Calculated properties

Within PBEsol, tetragonal Nb₂AlSb₃ (P4̄m2, #115) (remark: without LO-TO splitting) is found to have a highest-frequency Γ mode without LO–TO splitting of 351 1/cm.

Within r2SCAN+rVV10, Pb3SbBr3 (P21/m) (remark: without LO-TO splitting) is found to have a highest-frequency Γ mode without LO–TO splitting of 132 1/cm.

Within PBEsol, LaPdSb (F-43m) (remark: without LO-TO splitting) is found to have a highest-frequency Γ mode without LO–TO splitting of 148 1/cm.

orthorhombic BeCdSSe (Pmc2₁, #26) was studied in r2SCAN+D3(BJ) (remark: without LO-TO splitting), where its highest-frequency Γ mode without LO–TO splitting equals 579 1/cm.

triclinic Ag₄Hg₃Sn₂Se₉ (P1, #1) was studied in r2SCAN+rVV10 (remark: without LO-TO splitting), where its highest-frequency Γ mode without LO–TO splitting equals 235 1/cm.

trigonal In₄P₂AsSb (P3m1, #156) was studied in GFN1-xTB (tight binding) (remark: without LO-TO splitting), where its highest-frequency Γ mode without LO–TO splitting equals 332 1/cm.

Within MACE-MPA-0 (machine-learned potential), orthorhombic W₂PtNi (Pmm2, #25) (remark: without LO-TO splitting) is found to have a highest-frequency Γ mode without LO–TO splitting of 178 1/cm.

orthorhombic MnIr₅ (Cmmm, #65) was studied in r²SCAN (remark: without LO-TO splitting), where its highest-frequency Γ mode without LO–TO splitting equals 235 1/cm.